Simulation summary

cubic Ag₃PSe₄ in P4̄3n by r²SCAN → electric field gradient Vzz at Ag 12.4 ×10²¹ V/m², quadrupole asymmetry parameter for silver 0.00, electric field gradient Vzz at P 0.00 ×10²¹ V/m², electric field gradient Vzz at Se 43.7 ×10²¹ V/m², quadrupole asymmetry parameter for selenium 0.00
monoclinic La₂PtSi in P2₁/m by r²SCAN → E_form -1.0 eV/atom
tetragonal Ag₅Al in P4/mmm, uniaxially strained by +0.75% along [100] by r²SCAN → lowest ω_opt(Γ) (< 0 if imaginary) 55.50 cm^-1
monoclinic K₂SrCeTe₄ in P2/m by r2SCAN+rVV10 shifted to the HSE06 gap → calculated energy difference ΔE (absorption onset minus band gap) 0.45 eV, photon energy at which the direct absorption coefficient reaches 10 μm⁻¹ 1.94 eV, direct absorption coefficient at 589 nm 24 per μm, ideal PCE at 0.5 μm absorber thickness (direct transitions only) 20.4 %
tetragonal Li₂SrBr₄ in P4₁22 by r²SCAN → E_form -2.0 eV/atom
tetragonal Ag₃Cu₂F₇ in I4/mmm by r²SCAN → K/μ 7.66, P-wave velocity VP 3.97 km s⁻¹, transverse sound velocity 1.33 km s⁻¹, average sound speed v_avg 1.51 km s⁻¹, characteristic Debye temperature Θ 191 K, minimum phonon thermal conductivity 0.67 W/m·K
BaCaSi4 in Pbam by r²SCAN → Im ε_inter at ħω = 0.5 eV 75, Im ε_inter at ħω = 0.75 eV 62, Im ε_inter at ħω = 1 eV 44, Im ε_inter at ħω = 1.25 eV 24, Im ε_inter at ħω = 1.5 eV 14, Im ε_inter at ħω = 2 eV 11
monoclinic Ba₂MoF₈ in C2/m by r2SCAN+U → average QTAIM atomic volume of Ba 24.5 Å^3, average QTAIM atomic volume of Mo 10.7 Å^3, average QTAIM atomic volume of F 16.7 Å^3
tetragonal Ru₁₃Ir₃ in P4/mmm, fixed Fe₁₃Ir₃ cell by PBEsol → D(E) averaged from about 0.4 eV below to about 0.4 eV above EF 1.461 states/eV per atom
monoclinic tantalum trisulfide in P2₁/m, at T = 600 K by r2SCAN+rVV10 → phonon frequency below which 50% of the heat is carried 35 cm^-1, phonon frequency below which 90% of the heat is carried 127 cm^-1
orthorhombic Pd₆GaAl₅ in Immm by r²SCAN → CIELAB lightness L* 74, CIE 1976 a* coordinate 33, CIELAB yellow-blue coordinate b* 22, CIE 1976 a,b chroma 40
amorphous Si79Sc11Ti10 oxide by a learned potential → ρ 2.338 g/cc, atomic number density ρ0 65.769 atoms/nm³, mean cation coordination number 4.161
BaLa2Pt in R-3m by HSE06 (remark: without LO-TO splitting) → highest-frequency Γ mode without LO–TO splitting 118 cm^-1
LaSc4 in I4/mmm by SevenNet-l3i5 (machine-learned potential) → lowest ω_opt(Γ) (< 0 if imaginary) 61.45 cm^-1
monoclinic Ba₆RhZn₂ in P2₁/c by r²SCAN → cell volume per atom 45 Å³/atom
amorphous 38.9Bi₂O₃·61.1PbO by r2SCAN with HSE06's shift (remark: a learned potential made the glass) → calculated Tauc bandgap Eg 2.89 eV, n at 633 nm 2.287